Simulation summary

* monoclinic K₄Cu₄AlF₁₅ in P2₁/m, #11: r2SCAN cell volume V (48 atoms) 636.0 Å³
* tetragonal SrYGa₄ in I4̄m2, #119: LDA volume of the conventional unit cell (12 atoms) 259.1 Å³
* HfSe in P63/mmc: r2SCAN unit cell volume (Z = 2) 76.80 Å³
* A15 Mo₃Sn in Pm3̄n, #223: r2SCAN unit cell volume (Z = 2) 132.5 Å³
* wurtzite BeTe: r²SCAN+rVV10 unit cell volume (Z = 2) 89.60 Å³
* cubic FePtRhGe in F4̄3m, #216: r2SCAN unit cell volume (16 atoms) 225.4 Å³, volume per atom 14.09 Å³
* orthorhombic MgNiZn in Imma, #74: PBEsol unit-cell volume (Z = 4) 168.3 Å³
* pirquitasite (Ag₂ZnSnS₄) in I4̄, #82: r2SCAN unit cell volume (Z = 2) 367.7 Å³, volume per atom 22.98 Å³